Ir3 Ni5 Si8 [Cm, monoclinic], neutral Ir vacancy (V(Ir)) (6-fold site), vs. pure elements, 32 atoms/cell by r2SCAN+rVV10 -> defect formation energy 2.6 eV
Br2 Sn1 [P6_3/m, hexagonal], neutral Sn-on-Br antisite defect (Sn(Br)) (2-fold site), 36-atom cell, Sn-rich growth conditions by LDA (remark: doubtful: it includes the strain energy of another functional's geometry) -> defect formation energy 1.9 eV
MgTiTa2O8 [C2], neutral O vacancy (next to 1 Ta and 1 Ti), 24-atom cell, from the pure elements by SevenNet-l3i5 (machine-learned potential) -> defect formation energy 5.2 eV
Cr1 P1 Pd5 [P4/mmm, tetragonal], neutral P-on-Cr antisite defect (P(Cr)), vs. pure elements, 28 atoms/cell by PBEsol -> defect formation energy -0.3 eV
Au1 Mg2 Zn3 [Fmmm, orthorhombic], neutral Au-on-Mg antisite defect (Au(Mg)) (next to 2 Au, 2 Mg and 10 Zn), vs. pure elements, 36 atoms/cell by r2SCAN (remark: doubtful) -> defect formation energy 0.3 eV
YSb4Te7 [P-3m1], neutral Te vacancy (site 1 of 4), 36-atom cell, from the pure elements by rVV10 -> defect formation energy 0.9 eV
P2 Rh2 Sr1 [P3_221, trigonal], neutral Rh vacancy (V(Rh)) (site 1 of 2), vs. pure elements, 30 atoms/cell by HSE06 (remark: doubtful: it includes the strain energy of another functional's geometry) -> defect formation energy 3.6 eV
HfTi3Se [Pnma], neutral Se vacancy, Se-rich by r2SCAN -> defect formation energy 4.3 eV
Ag2SnSe2S [Cmc21], neutral S vacancy, S-rich by r2SCAN+rVV10 -> defect formation energy 1.7 eV
B4 Mg2 Ru5 [Pbam, orthorhombic], neutral Mg vacancy (V(Mg)), Mg-rich conditions by r2SCAN -> defect formation energy 3.0 eV
ordered Ga0.5Al0.5As0.75Sb0.25 [Cm, monoclinic], neutral Ga vacancy (V(Ga)) (site 1 of 4), vs. pure elements, 48 atoms/cell by PBEsol (remark: doubtful) -> defect formation energy 3.2 eV
Bi1 Cl5 Cs2 [I4mm, tetragonal], neutral Cs self-interstitial (Cs(i)), vs. pure elements, 32 atoms/cell by PBEsol -> defect formation energy -0.8 eV